Calculated properties

At the PET-OMAD-S (machine-learned potential) level, Ta6PdSn in P3 shows a unit cell volume of 420.9 Å³ and a number of atoms in the cell of 24.

According to PET-OMat-S (machine-learned potential), Ta3NbAu8 in Immm has a unit cell volume of 419.0 Å³ and a number of atoms in the cell of 24.

According to r2SCAN+rVV10, orthorhombic O13 Re2 S2 in No. 57 has a unit cell volume (Z = 4) of 852.0 Å³ and a volume per atom of 12.53 Å³.

According to DFT-r2SCAN, monoclinic Na1 Np1 O6 Pb2 in No. 14 has a unit cell volume of 313.2 Å³, a number of atoms in the cell of 20 and a volume per atom of 15.66 Å³.

According to HSEsol, MgZnGa in P63/mmc has a unit cell volume (Z = 2) of 103.6 Å³ and a volume per atom of 17.27 Å³.

At the r2SCAN+D3(BJ)+SOC level, tetragonal Mo3 Nb2 in No. 139 shows a unit cell volume (10 atoms) of 162.4 Å³.

According to DFT-r2SCAN, orthorhombic Si1 Ti2 Zn3 in No. 63 has a unit cell volume of 348.2 Å³ and a number of atoms in the cell of 24.

At the DFT-r2SCAN level, orthorhombic Pb1 Sr2 in No. 62 shows a unit cell volume of 469.4 Å³ and a number of formula units Z of 4.